DFT results

We ran DFT (LDA) on Cs2VI3F [Immm, no. 71] (remark: another spin order may be lower) and found that its magnetic moment is 3.00 μB per formula unit.